1. tellurium (Te) [#123]: PBE+D3 unit cell volume (1 atom) 32.05 Å³
2. Ag₃Au [#166]: PBE unit cell volume (hexagonal axes, Z = 3) 214.0 Å³
3. Li5Mg5Ga2 [C2/m]: r2SCAN unit cell volume 448.8 Å³, number of atoms in the cell 24
4. LiAl3SiB2O10 [Pc]: r2SCAN unit cell volume 267.9 Å³, number of atoms in the cell 34, volume per atom 7.880 Å³
5. indium nitride (InN): r2SCAN unit cell volume (4 atoms) 62.36 Å³, volume per atom 15.59 Å³
6. GeSSe [P21/c]: HSE06+D3 unit cell volume (Z = 4) 328.2 Å³
7. Cd₂MgSSeTe [#15]: PET-OMat-S (machine-learned potential) unit cell volume (Z = 4) 577.9 Å³
8. Ag₂AuCu₄In₂ [#12]: r2SCAN unit cell volume 281.6 Å³, number of formula units Z 2
9. RbIBr2 [R-3m]: SevenNet-l3i5 (machine-learned potential) unit cell volume (hexagonal axes, 12 atoms) 666.4 Å³
10. AlCaGaZn₂ [#22]: SOGGA unit cell volume 366.3 Å³, number of formula units Z 4
11. chalcopyrite cadmium tin phosphide [#122]: PBEsol unit cell volume 401.4 Å³, number of formula units Z 4
12. Tl7Sm6SnSe14 [R-3]: r²SCAN+rVV10 unit cell volume (hexagonal axes, Z = 6) 4968 Å³